crystal  symmetry  method  remark  result
Zn4HgSeTe4  I-4  DFT-r2SCAN  -  unit cell volume 569.5 Å³; number of atoms in the cell 20; volume per atom 28.48 Å³
ordered BaSe0.75Te0.25  I4/mmm  DFT-PBEsol  -  unit cell volume (16 atoms) 589.7 Å³
Ca2MgAsSb  Cmc2_1  DFT-PBEsol  -  unit cell volume 542.7 Å³; number of formula units Z 4
Zr4NiCu  I422  DFT-r2SCAN  -  unit cell volume 223.6 Å³; number of atoms in the cell 12
CrCu3  Pm-3m  DFT-PBEsol  not the ground state  unit cell volume (Z = 1) 48.69 Å³
InBP2  P-4m2  MACE-MPA-0 (machine-learned potential)  -  unit cell volume 71.98 Å³; number of formula units Z 1; volume per atom 17.99 Å³
SrLaAgAl  F-43m  r²SCAN-L  -  unit cell volume (Z = 4) 463.6 Å³
W3Ru3Cd  Pm  DFT-r2SCAN  -  unit cell volume 1098 Å³; number of formula units Z 10
In2Nb3Mo3O12  Pmm2  DFT-r2SCAN  -  unit cell volume 298.2 Å³; number of atoms in the cell 20; volume per atom 14.91 Å³
C8H6CrSe4  P-1  r²SCAN+rVV10  -  unit cell volume 603.9 Å³; number of atoms in the cell 38
RbLiAg3Cl5  P1  DFT-HSE06  -  unit cell volume 262.7 Å³; number of atoms in the cell 10
SnCd2S2Se  I4mm  DFT-PBEsol  -  unit cell volume (12 atoms) 262.7 Å³; volume per atom 21.89 Å³
NiRh5In6  P2/m  DFT-r2SCAN  -  unit cell volume (Z = 1) 195.4 Å³; volume per atom 16.28 Å³
TaMoIr2  I4/mmm  DFT-r2SCAN  -  unit cell volume (Z = 2) 122.2 Å³; volume per atom 15.27 Å³
InSiP  R3m  PET-MAD-S 1.6 (machine-learned potential)  -  unit cell volume (hexagonal axes, 18 atoms) 427.2 Å³
Y3RhAl3Sn2  P-62m  DFT-r2SCAN  -  unit cell volume (Z = 1) 196.0 Å³
Ta2Cu  P2_1/m  DFT-PBEsol  -  unit cell volume 93.78 Å³; number of atoms in the cell 6; volume per atom 15.63 Å³
SnHg4Se2Te3  R3m  DFT-PBEsol  -  unit cell volume (hexagonal axes, Z = 3) 781.0 Å³
BaLaPd2  P4/mmm  DFT-PBEsol  -  unit cell volume (4 atoms) 102.8 Å³
Fe3Co  Imm2  WC  doubtful  unit cell volume (8 atoms) 79.23 Å³
Pb2HfTiO6  P4mm  MACE-MPA-0+D3(BJ) (machine-learned potential)  -  unit cell volume 134.8 Å³; number of formula units Z 1; volume per atom 13.48 Å³
orthorhombic TiNiSi  Pnma  DFT (LDA)  -  unit cell volume 148.8 Å³; number of atoms in the cell 12; volume per atom 12.40 Å³
Ag2ZnGeSe4  I-42m  DFT-r2SCAN  -  unit cell volume 397.4 Å³; number of formula units Z 2; volume per atom 24.84 Å³
ZnNb2B6  P6/mmm  r²SCAN+rVV10  -  unit cell volume 82.78 Å³; number of formula units Z 1